DFT results

formula, space group, system, method, remark, result
tetragonal ZnBaAsF, P4/nmm, -, GW (G0W0@r2SCAN), -, computed band gap 1.2 eV
hexagonal InYO3, P63cm, "H_i, in the growth that favours it most", r2SCAN with HSE06 band edges, -, formation energy E_f of the defect with charge +1 for a Fermi level at the top of the valence band -1.74 eV; formation energy E_f of the defect with charge -1 for a Fermi level at the top of the valence band 4.85 eV
monoclinic HfCrAgS4, P2/m, -, r²SCAN, -, V/N 20 Å3/atom
orthorhombic CoTeO3, Pnma, "(001)-oriented surface, 7.9 Å film", HISS, not the ground state, total magnetic moment per atom 0.6 μB per atom